First-principles data

1. CaScAlSiO6 (space group C2): r²SCAN mean onsite force constant of the calcium atoms 121 N/m, mean onsite force constant of the scandium atoms 287 N/m, mean onsite force constant of the aluminum atoms 455 N/m, mean onsite force constant of the silicon atoms 725 N/m, mean onsite force constant of the oxygen atoms 286 N/m
2. gadolinium disilicate (space group Pnma), oxygen 1s core state, reference: IrO2, in space group 136: r²SCAN core-level binding energy referenced to the VBM 528.57 eV, core-level ΔEb -1.43 eV, initial-state contribution to the binding energy shift -3.81 eV, screening contribution to the core-level shift 2.39 eV
3. Li6OsN4 (space group P4_2/nmc), 189Os Mössbauer spectroscopy: r²SCAN Os isomer shift relative to a ¹⁸⁹Ir source -1.87 mm/s
4. KIrSe2 (space group P-3m1), on the lattice of KIrS2: WC calculated direct gap Eg,dir 1.120 eV
5. BaGeSi3O9 (space group P-6c2), Sb-for-Ge substitution (Sb_Ge): r2SCAN with HSE06 band edges ZPL for capture of a valence-band hole (initial charge state -1) 4.18 eV, Franck-Condon shift dFC for capture of a hole by a center of charge -1 1.66 eV, mean energy of the phonons coupled to hole capture by a centre of charge -1 63 meV, lower bound on the Huang–Rhys factor S for hole capture in charge state -1 26.1, classical nonradiative hole-trapping barrier (defect charge -1 before capture) 0.96 eV, Eem (radiative h⁺ capture, initial charge -1) 2.52 eV
6. ScZr3C4 (space group P2/c): r²SCAN σ_abs/V for a small spherical nanoparticle in water at λ = 400–700 nm 23 μm²/μm³, σ_abs/V for a small spherical nanoparticle in water at λ = 700–1350 nm 7.8 μm²/μm³
7. Mg2RhPdIn2 (space group P-4m2), (112) surface: r²SCAN electron work function 4.08 eV
8. CuAl4 (space group I4/mmm): r2SCAN, for the best-conducting or the mean polarisation lowest plasmon excitation energy (polarization-averaged or polarized along the best-conducting direction) 16.34 eV
9. Na4Y3NpS8 (space group R-3m), 237Np Mössbauer spectroscopy: r²SCAN isomer shift at Np nuclei (NpAl2 standard) 20 mm/s
10. Ag4BrCl2F (space group Pmn2_1): HSE06 calculated direct band gap 2.85 eV, bandgap calculated with spin–orbit coupling (SOC) 2.05 eV
11. Ti2Ge3Si (space group Pmma): r²SCAN second-order elastic constant C11 272 GPa, second-order elastic constant C12 84.7 GPa, second-order elastic constant C13 66.7 GPa, second-order elastic constant C22 242 GPa, second-order elastic constant C23 60.9 GPa, second-order elastic constant C33 171 GPa
12. La5CoAu2 (space group Pbam): r²SCAN reflectivity (450 nm) 56 %, reflectivity (550 nm) 60 %, reflectivity (633 nm) 61 %, reflectivity (650 nm) 61 %